* triclinic Cs₂Cu₂P₆O₁₈·8H₂O (P1̄): r2SCAN bulk modulus 24 GPa
* monoclinic La₄YSi₂O₁₂ (Cm): SevenNet-0 (machine-learned potential) largest normal-mode wavenumber at the simulation cell's Brillouin-zone center 661.6 cm-1
* monoclinic YGePo (P2₁/m), non-spin-polarized: r2SCAN mass density 7.57 g/cm^3, atomization energy per atom 4.21 eV/atom, density of states at the Fermi level 0.561 per eV per atom
* InGa2Te3 (Cm), sheet, 1 layer: HSE06+D3(BJ) surface electron affinity χ 3.33 eV